First-principles data

SiS2 [Pa-3] | r²SCAN+D3(BJ) | ρ 3.323 g/cm³ | average distance from each atom to its closest neighbor 2.327 Å | a 5.691 Å | smallest separation between any silicon atom and another atom 2.327 Å [experimental value: SiS2 (orthorhombic, Ibam): density = 2.04 g/cm³]
triclinic Ga2TaTe5 [P-1] | r²SCAN+rVV10 | ρ 6.29 g/cm³ | energy above the lowest-energy combination of other phases 36 meV atom⁻¹ | cohesive energy per atom 3.73 eV/atom | DOS at E_F 0.14 per eV per atom